DFT results

r²SCAN+rVV10 predicts that AgFeSb6 (space group C2/m, monoclinic) has a Fe 3d partial density of states at the Fermi level per eV per Fe atom of 0.65, an Ag 4d partial density of states at the Fermi level per eV per Ag atom of 0.14, a Sb 5s partial density of states at the Fermi level per eV per Sb atom of 0.038 and a Sb 5p partial density of states at the Fermi level per eV per Sb atom of 0.24.
r²SCAN+U gives Ta2VO6 (space group C2/m) a shear modulus of 64.0 GPa, a Young modulus of 164 GPa, a Poisson ratio (ν) of 0.28, a calculated density of 7.48 g cm⁻³, a hydrostatic bulk modulus of 119 GPa and a universal elastic anisotropy index of 0.85.
r²SCAN+rVV10 predicts that NaCuNpTe3 (space group Cmcm) has a conduction-band effective mass along a of 2.1 m_e, a conduction-band effective mass along b of 5.6 m_e and a m_e* along c of 5.7 m_e.
r2SCAN meta-GGA predicts that CuSn8Sr4 (space group Pmm2, orthorhombic) has a nearest-neighbour bond length d(Cu–Sn) of 2.60 Å, a nearest-neighbour Sn–Sn distance of 2.82 Å, a nearest-neighbour bond length d(Sr–Cu) of 3.39 Å and a nearest-neighbour bond length d(Sr–Sn) of 3.40 Å.
r2SCAN meta-GGA gives Y8P4Se3S (space group R-3m) a plasma energy ħω_p of 4.35 eV, a v_F,rms of 7.11 ×10⁵ m/s, a bulk resistivity × electron mean free path of 19.3 ×10⁻¹⁶ Ω m², a minimum plasma energy ħω_p of 3.68 eV, a ħω_p (max) of 4.65 eV and a ρλ product along the best axis of 17.0 ×10⁻¹⁶ Ω m².
r2SCAN meta-GGA predicts that the Va_B× defect in B2Na4O5 (space group C2/c, monoclinic) (B-rich conditions) has a formation energy before geometry optimization of 10.77 eV and a net magnetic moment change Δμ of 1 μ_B.
r²SCAN+rVV10 predicts that a Nb5Se4(100) [I4/m]/PbSe(110) [Fm-3m] junction has a closest atomic contact across the interface of 2.61 Å.
HISS gives Al6Sc2Zr (space group P6/mmm, hexagonal) a calculated band gap of 0.00 eV.
r2SCAN meta-GGA predicts that Ca2PdZn3 (space group R-3m, rhombohedral) has a Ca 3d partial density of states at the Fermi level per eV per Ca atom of 0.69, a Pd 4d partial density of states at the Fermi level per eV per Pd atom of 0.18 and a Zn 3d partial density of states at the Fermi level per eV per Zn atom of 0.010.
r²SCAN and r²SCAN+rVV10 predicts that CuGa4AlTe8 (space group P-42m) has a clamped-ion dielectric permittivity ε(∞) of 10.2, an ε_ionic of 2.49, a n of 3.20, a birefringence of 0.054, a sub-bandgap reflectance of 0.274 and an electronic polarisability of 75.2 Å³ per formula unit.
r²SCAN+rVV10 gives Br7ScTl4 (space group C2/m, monoclinic) an E_f of -1.26 eV/atom.
a dielectric-dependent hybrid + SOC predicts that the Ba0.5Sr0.5Zr0.5Ti0.5O3–LaScO3 heterointerface, strained to Ba0.5Sr0.5Zr0.5Ti0.5O3 (001) (remark: this method failed a lab check: barrier for electrons) has a conduction band discontinuity ΔE_c (positive if higher in LaScO3) of 1.959 eV.
r²SCAN + SOC predicts that SrBiO(AsO4) (space group P-1) has a spin splitting of the valence band of 0.00 meV, a spin-splitting coefficient α_VB of 0.00 eV Å, a CB spin splitting of 0.00 meV and a conduction band spin splitting parameter α_c of 0.00 eV Å.
r²SCAN+rVV10 with HSE06 band edges gives a MgI2/MoTe2 heterobilayer a conduction band discontinuity ΔE_c (positive if higher in MgI2) of 1.16 eV.
r2SCAN meta-GGA predicts that KLiO5Si2 (space group P21, monoclinic) (remark: without LO-TO splitting) has a highest phonon wavenumber at q = 0 (without LO–TO splitting) of 1099 cm^-1.
r²SCAN+rVV10 gives Tl2AgHg2Br8 (space group C2/m) an interband ε_2 at 3 eV of 0.99 and an interband ε_2 at 5 eV of 5.7.